Calculated properties

r2SCAN+D3(BJ)-ATM run on CsNaLiF3 (space group I4mm) finished: conventional cell volume (12 atoms) = 181.1 Å³
PET-MAD-S 1.6 (machine-learned potential) run on Sc2Ti2O7 (space group Fd-3m) finished: volume of the unit cell = 943.9 Å³, number of formula units Z = 8, volume per atom = 10.73 Å³
r2SCAN+rVV10 run on monoclinic cesium rubidium lanthanum chloride (Cs2RbLaCl6) (space group C2/m, monoclinic) finished: volume of the conventional unit cell = 749.8 Å³, number of formula units Z = 2
r2SCAN meta-GGA run on orthorhombic Au5ZnAl2 intermetallic (space group Cmmm, orthorhombic) finished: unit cell volume (16 atoms) = 261.4 Å³
PET-OMat-S (machine-learned potential) run on CaNi2As2 (space group I4/mmm) finished: unit cell volume = 166.7 Å³, number of formula units Z = 2, volume per atom = 16.67 Å³
r2SCAN meta-GGA run on SnHgS2 (space group P-1) finished: volume of the conventional unit cell = 193.5 Å³, number of atoms in the cell = 8, volume per atom = 24.19 Å³
r2SCAN+rVV10 run on trigonal aluminum lanthanum nickel arsenide (AlLaNi2As2) (space group P-3m1, trigonal) finished: conventional cell volume (6 atoms) = 99.84 Å³
DFT (PBE) run on monoclinic Al4BP5 (space group Cm, monoclinic) finished: conventional cell volume (20 atoms) = 376.6 Å³
MACE-MPA-0 (machine-learned potential) run on monoclinic Ta2Nb4FeIr intermetallic (space group Pm, monoclinic) finished: cell volume (8 atoms) = 135.1 Å³, volume per atom = 16.89 Å³
r2SCAN+rVV10 run on Zr6Cr3Ir2Pt (space group Cmmm) finished: unit cell volume = 420.5 Å³, number of atoms in the cell = 24
r2SCAN meta-GGA run on triclinic In3Se2S2 (space group P-1, triclinic) finished: cell volume = 168.3 Å³, number of atoms in the cell = 7, volume per atom = 24.04 Å³
PET-OMAD-S (machine-learned potential) run on tetragonal Sb2PAs (space group P-4m2, tetragonal) finished: unit cell volume (Z = 1) = 113.7 Å³, volume per atom = 28.42 Å³
PET-OMat-S (machine-learned potential) run on CsScMnBr6 (space group P312) finished: conventional cell volume (9 atoms) = 349.3 Å³
r2SCAN meta-GGA run on monoclinic BeGeSbP (space group Cc, monoclinic) finished: unit cell volume = 337.0 Å³, number of formula units Z = 4
r2SCAN meta-GGA run on Ni2GaSi (space group P4/mmm) finished: volume of the conventional unit cell = 45.64 Å³, number of formula units Z = 1, volume per atom = 11.41 Å³
DFT (PBEsol) run on rhombohedral magnesium tin arsenide (MgSnAs2) (space group R3m, rhombohedral) finished: cell volume (hexagonal axes, Z = 3) = 331.0 Å³
SevenNet-0 (machine-learned potential) run on tetragonal Mn2Ru4SiGe (space group P4/mmm, tetragonal) finished: unit cell volume = 106.1 Å³, number of formula units Z = 1, volume per atom = 13.27 Å³
r2SCAN meta-GGA run on cubic tungsten sulfide (WS3) (space group Im-3, cubic) finished: unit-cell volume (32 atoms) = 612.2 Å³
r2SCAN meta-GGA run on cubic barium lead tin oxide (Ba2PbSnO6) (space group Fm-3m, cubic) finished: conventional cell volume = 604.3 Å³, number of atoms in the cell = 40
vdW-DF2 run on Na2YInO4 (space group P2/m) finished: volume of the conventional unit cell (8 atoms) = 111.9 Å³
DFT (PBEsol) run on ScGa2 (space group P6/mmm) finished: volume of the conventional unit cell = 51.30 Å³, number of formula units Z = 1, volume per atom = 17.10 Å³
r2SCAN meta-GGA run on tetragonal NbZrCu2 intermetallic (space group P4mm, tetragonal) finished: unit-cell volume = 64.60 Å³, number of formula units Z = 1, volume per atom = 16.15 Å³
r2SCAN meta-GGA run on orthorhombic Sn (space group Imma, orthorhombic) finished: conventional cell volume (4 atoms) = 110.3 Å³
PBE+rVV10L run on GeSi5N8 (space group I-4) finished: unit-cell volume = 279.9 Å³, number of atoms in the cell = 28